Computed values

DFT (r2SCAN) predicts that Mg$_{2}$Rh$_{3}$Zn in #65 (remark: metallic, and in good metals electrons carry most of the heat) has a Pugh ratio (K/G) of 2.06, a v$_{l}$ of 5.41 km/s, a speed of sound (transverse waves) of 2.93 km/s, a mean sound velocity v$_{m}$ of 3.27 km/s, a characteristic Debye temperature Θ of 403 K and a minimum lattice thermal conductivity κ$_{min}$ of 1.1 W/(m·K).

DFT (r2SCAN) predicts that Ba$_{4}$LaO$_{12}$Sn$_{3}$ in #229 (remark: metallic, and in good metals electrons carry most of the heat) has a Pugh ratio (K/G) of 1.94, a v$_{l}$ of 5.85 km/s, a speed of sound (transverse waves) of 3.24 km/s, a mean sound velocity v$_{m}$ of 3.61 km/s, a characteristic Debye temperature Θ of 430 K and a minimum lattice thermal conductivity κ$_{min}$ of 1.1 W/(m·K).

DFT (r2SCAN) gives ZrBe in Cmcm (remark: metallic, and in good metals electrons carry most of the heat) a Pugh ratio (K/G) of 1.79, a v$_{l}$ of 6.08 km/s, a speed of sound (transverse waves) of 3.44 km/s, a mean sound velocity v$_{m}$ of 3.82 km/s, a characteristic Debye temperature Θ of 450 K and a minimum lattice thermal conductivity κ$_{min}$ of 1.1 W/(m·K).

DFT (r2SCAN) predicts that Nb14PtGa in Cmmm (remark: metallic, and in good metals electrons carry most of the heat) has a Pugh ratio (K/G) of 3.91, a v$_{l}$ of 5.15 km/s, a speed of sound (transverse waves) of 2.25 km/s, a mean sound velocity v$_{m}$ of 2.54 km/s, a characteristic Debye temperature Θ of 291 K and a minimum lattice thermal conductivity κ$_{min}$ of 0.79 W/(m·K).